1. CrPt12Zn3 in P4/mmm, -0.5% biaxial strain in the (001) plane: PET-OMat-S (machine-learned potential) volume 14.9 Å³/atom
2. CrNpF₆ in R3̄, #148: r2SCAN+U computed minimum direct band gap 1.09 eV, computed band gap with SOC 0.88 eV
3. Y5SbTe4 in I4/mmm: r2SCAN+rVV10 (remark: metallic, and in good metals electrons carry most of the heat) Pugh's ratio B/G 2.33, longitudinal speed of sound 4.08 km/s, shear sound velocity 2.13 km/s, average sound velocity 2.38 km/s, Debye characteristic temperature 231 K, minimum lattice thermal conductivity 0.49 W/m-K
4. Y₄Mg₃Ni₂ in P2/m, #10, XPS Mg 2p signal, reference: magnesium, in space group 194: DFT-r2SCAN binding energy EB (EF = 0) 48.76 eV, XPS binding energy shift -0.74 eV, initial-state BE shift -0.73 eV, BE shift due to core-hole screening -0.01 eV
5. C₁₄H₂₆Cl₄Hg₂N₂O₄P₂S₂ in P1̄, #2: r2SCAN+rVV10 computed energy band gap 2.51 eV
6. Ti₂NbSb₂ in Cmc2₁, #36: DFT-r2SCAN Ti 3d contribution to N(EF) in states per eV per Ti atom 1.31, Nb 4d contribution to N(EF) in states per eV per Nb atom 0.83, Sb 5s contribution to N(EF) in states per eV per Sb atom 0.012, Sb 5p contribution to N(EF) in states per eV per Sb atom 0.14
7. Rb₃Tl₃PuBr₈ in R3̄m, #166: r2SCAN+rVV10 me* (∥ ab) 0.51 m_e, me* along c 1.1 m_e
8. Ti₆IrTe₂ in P6̄2m, #189: DFT-r2SCAN volume 17.9 Å³/atom
9. Na2Li2B2O5 in Cmcm, at 300 K: DFT-r2SCAN κ_lat (b axis) 2.0 W/m-K, lattice part of the thermal conductivity along c 2.0 W/m-K
10. GaAlNAs in P3m1, #156: DFT-r2SCAN lowest zone-center optical phonon frequency (negative if imaginary) 54.38 cm-1
11. Ti₆ZnSn in P6̄m2, #187: DFT-r2SCAN principal EFG component Vzz at the Zn site 1.24 ×10²¹ V/m², η of the EFG at Zn 0.00, magnitude of the Zn quadrupole coupling constant 3.66 MHz, highest Zn NQR frequency 1.10 MHz, principal EFG component Vzz at the Sn site 0.80 ×10²¹ V/m², η of the EFG at Sn 0.00
12. Y₂Pt₃AuGa₄ in P4̄m2, #115: DFT-r2SCAN principal EFG component Vzz at the Y site 4.63 ×10²¹ V/m², η of the EFG at Y 0.15
13. Sr2Pt4P3 in I-4m2: DFT-r2SCAN shear modulus 35.9 GPa, Young's modulus 98.5 GPa, Poisson ratio 0.37, theoretical density 10.3 g/cm3, K 127 GPa, universal elastic anisotropy index 2.7
14. MoO₂(100) [P2₁/c]/TiSi(110) [Pnma], lattice match 2: r2SCAN+rVV10 W_sep 1.93 J/m2, shortest interfacial contact distance 1.90 angstrom, contact potential difference -0.0612 eV
15. Zr₉VO₂₀ in P1, #1: r2SCAN+U elastic constant C45 -10.2 GPa, elastic constant C46 -0.5 GPa, elastic constant C56 -12.6 GPa
16. Sr2ScGaS5 in Cmc21, F on S's site, site 4a at 0 0.35 0.68, in the growth that favours it most: r2SCAN with HSE06 band edges (remark: further charges may be stable) formation energy in the +1 charge state with the Fermi level at the valence band maximum -1.07 eV, formation energy in the 0 charge state with the Fermi level at the valence band maximum 1.56 eV, formation energy in the -1 charge state with the Fermi level at the valence band maximum 4.98 eV
17. PbMg3SSe3 in Pmm2: DFT-r2SCAN heat of formation -1.22 eV atom⁻¹
18. GdYb₂VO₆ in C2/m, #12: r2SCAN+U Gd-site μ_spin magnitude (incl. SOC) 6.78 μB, Yb-site μ_spin magnitude (incl. SOC) 0.43 μB, V-site μ_spin magnitude (incl. SOC) 0.91 μB, net spin magnetisation including spin-orbit coupling 7.20 μB per formula unit
19. Cd4ZnSe5 in R3m, Li on Zn's site: DFT-HSE06 (remark: further charges may be stable) transition level ε(1-/1+) measured from the VBM 0.11 eV, transition level ε(1-/1+) measured down from the CBM 1.46 eV
20. Pt₂SnSe₃ in P3̄m1, #164: DFT-r2SCAN average Bader volume of Pt 20.0 Å3, average Bader volume of Sn 21.8 Å3, average Bader volume of Se 22.6 Å3
21. Fe₆Pt₂PdNi in P4mm, #99, ruthenium replacing iron (Ru_Fe) (site 1 of 6), 16.7% Ru: PBEsol+DMFT maximum long-time d-shell magnetic moment in the paramagnetic phase 2.551 μB, largest instantaneous d-electron local moment 2.775 μB
22. La₆Ge₂Sb₃Te in C2/m, #12: r2SCAN+rVV10 heat of formation -1.36 eV atom⁻¹
23. NiTh₂N₃ in Immm, #71: r2SCAN+rVV10 shear modulus 102 GPa, Young's modulus 264 GPa
24. C14H19N3 in P21: r2SCAN+rVV10 conduction-band density-of-states effective mass 3.5 m_e, CB effective density of states at 300 K 1.6e+20 cm^-3, gap to the next-higher conduction band 0.19 eV, hole effective mass mh* 7.3 m_e, hole DOS mass mdh 5.4 m_e, effective density of states in the valence band at 300 K 3.2e+20 cm^-3
25. vacancy-ordered double perovskite cesium hexachlorotungstate(IV) in Fm3̄m, #225: r2SCAN+U+rVV10 elastic constant C11 20.4 GPa, elastic constant C12 13.7 GPa, elastic constant C44 11.0 GPa
26. Sr₂CrWO₆ in I4/mmm, #139: r2SCAN+U volume 12.2 Å³/atom
27. SrPtGeO₅ in C2/c, #15, valence-band holes: r2SCAN+SOC (remark: The undoped crystal's own electrons and holes change the coefficient by 10 μV/K or more up to 10¹⁹ per cm³ at 600 K and up to 10²⁰ at 900 K, and the second set's often at heavier doping and lower temperature too. Those values, of which some even have their sign reversed, hang on the gap, and on giving electrons and holes the same relaxation time. r2SCAN usually makes a gap too narrow. HSE06 gives these bands a gap of 1.90 eV) maximum PF/τ at 300 K 26 ×10¹⁰ W/(m K² s), maximum PF/τ at 600 K 39 ×10¹⁰ W/(m K² s), maximum PF/τ at 900 K 47 ×10¹⁰ W/(m K² s)
28. MoN₂F₄ in P1̄, #2: r2SCAN+rVV10 (remark: doubtful) direction-averaged hole mass mh (harmonic mean) 5.573 m_e
29. TiNb₂Ir₃ in Cmmm, #65: DFT-r2SCAN ⟨ε2^inter⟩ (800–2500 nm) 34
30. TaMoS₂Se₂, two-dimensional (2D) nanosheet: DFT (LDA) (remark: doubtful) work function Φ 6.07 eV
31. ScMnFeSi₂ in I4̄m2, #119: DFT-r2SCAN density of states at the Fermi level 0.41 per eV per atom
32. Fr₂Au₂S₃ in C2/c, #15: r2SCAN+rVV10 E_hull 0.0 meV/atom, theoretical density 7.04 g/cm3, formation energy with SOC -0.745 eV atom⁻¹